Computed values

formula	symmetry	system	functional	remark	result
In31SnN32	Pm-3m	-	r²SCANh	-	D$_{calc}$ 8.54 g/cm3; decomposition energy ΔE$_d$ (compound minus competing phases) 184 meV/atom
C2/m As2Te3(100) on P212121 GeF2(100)	-	-	r²SCAN+rVV10	-	work of interfacial separation 0.16 J/m^2; shortest nearest-neighbor distance across the interface 3.34 Å; interface dipole Δ -0.07 eV
CaPd$_5$As$_2$ (calcium palladium arsenide)	Immm, no. 71	-	DFT (r2SCAN)	-	D$_{calc}$ 8.57 g/cm3; decomposition energy ΔE$_d$ (compound minus competing phases) 33 meV/atom; atomization energy per atom 4.15 eV atom⁻¹; electronic density of states at the Fermi level N(E$_F$) 0.64 per eV per atom
CsGd2Ag3Te5	Cmcm	-	r²SCAN+rVV10	-	mean phonon frequency ⟨ω⟩ for Cs atoms 61 1/cm; mean phonon frequency ⟨ω⟩ for Ag atoms 77 1/cm; mean phonon frequency ⟨ω⟩ for Gd atoms 90 1/cm; mean phonon frequency ⟨ω⟩ for Te atoms 103 1/cm
Hf$_3$Ti$_2$Al intermetallic	Cmmm, no. 65	-	DFT (r2SCAN)	-	calculated energy gap 0.00 eV
ErCrCoSi$_2$ (erbium chromium cobalt silicide)	P4/nmm, no. 129	-	DFT (r2SCAN)	4f moments left out	max. atomic moment 3.00 Bohr magnetons; magnetization 0.00 T; abs(P(E$_F$)) 0.00 %; energetic preference for ferromagnetism over the lowest-lying alternative ordering -256 meV per magnetic atom
C11H9F2N5OS	P-1	-	r²SCAN+rVV10 shifted to the HSE06 gap	-	index of refraction at 39° to the a-axis for a wavelength of 589 nm 1.59; refractive index n at 41° from [010] (λ = 589 nm) 1.94; principal refractive index at 589 nm (axis inclined 46° to c) 2.83
La$_3$BiS$_6$ (lanthanum bismuth sulfide)	R$\bar{3}$, no. 148	-	r²SCAN+rVV10 shifted to the HSE06 gap	-	photon energy hν at the 1 per micron onset of direct absorption 3.23 eV; calculated absorption onset energy minus bandgap 0.17 eV; photon energy hν at the 10 per micron onset of direct absorption 3.36 eV; direct contribution to the absorption coefficient at 589 nm 0.00 per μm; ideal solar cell efficiency for a 0.5 μm thick absorber with direct absorption only 2.5 %
ZrNF	P21/c	-	DFT (r2SCAN)	-	C46 -2.2 GPa
RbKS	Pnma	electrons	r²SCAN+SOC	-	thermopower S with 1e+18 carriers/cm³ at 300 K -349 μV/K; thermopower S with 1e+19 carriers/cm³ at 300 K -164 μV/K; thermopower S with 1e+20 carriers/cm³ at 300 K -46 μV/K
Sc$_2$AlN$_3$ (scandium aluminum nitride)	P2/m, no. 10	-	DFT (PBEsol)	-	calculated energy gap 0.26 eV
MgCd$_2$Se$_2$S	Cmc2$_1$, no. 36	electron carriers	r²SCAN+SOC	-	thermopower S with 1e+18 carriers/cm³ at 900 K -420 μV/K; thermopower S with 1e+19 carriers/cm³ at 900 K -229 μV/K; thermopower S with 1e+20 carriers/cm³ at 900 K -83 μV/K